Calculated properties

* YbO(OH) (P21/m): r²SCAN conventional cell volume (Z = 2) 83.76 Å³, volume per atom 10.47 Å³
* Al₄AsN₂P (Amm2): r²SCAN conventional cell volume 242.7 Å³, number of formula units Z 2
* Li2RhGa (F-43m): GGA-PBEsol conventional cell volume (Z = 4) 206.9 Å³
* As₅GaIn₄ (Imm2): DFT-LDA conventional cell volume 529.7 Å³, number of formula units Z 2
* β-CoHO₂: MACE-MPA-0 (machine-learned potential) conventional cell volume (hexagonal axes, 12 atoms) 95.77 Å³
* Al₂GaSb₃ (I4̄m2): PET-OMat-S (machine-learned potential) conventional cell volume (Z = 2) 362.0 Å³
* GaN₃Sr₃ (P6₃/m): PET-OMat-S (machine-learned potential) conventional cell volume 274.4 Å³, number of atoms in the cell 14, volume per atom 19.60 Å³
* AgMoPd₄ (Pmmm): EAM (force field) conventional cell volume 93.59 Å³, number of formula units Z 1
* Ca₂GeO₆Si (Pmc2₁): r²SCAN conventional cell volume 255.6 Å³, number of formula units Z 2, volume per atom 12.78 Å³
* AgBaSb (P6₃/mmc): SevenNet-0+D3(BJ) (machine-learned potential) conventional cell volume (6 atoms) 185.3 Å³
* GeN (Cmc2₁): r²SCAN conventional cell volume (16 atoms) 237.6 Å³
* InLa₈Y₂ (C2/m): r²SCAN conventional cell volume (22 atoms) 776.4 Å³, volume per atom 35.29 Å³